compound; space group; theory; result
Ta3W3B4; Amm2; r2SCAN; "energy above the convex hull 5 meV per atom; E_coh per atom 7.88 eV per atom; density of states at the Fermi level 0.31 per eV per atom; band value of the electronic specific heat coefficient 7.4 mJ/(mol K²); volumetric mass density 15.77 g/cm^3; ΔHf (incl. SOC) -0.622 eV per atom"
NiAs-type TiSb; P63/mmc; a learned potential, harmonic, at constant volume, on a structure that the potential relaxed and DFT didn't; lattice specific heat Cv at 298 K (harmonic phonons, ML potential) 46.8 J/(mol K)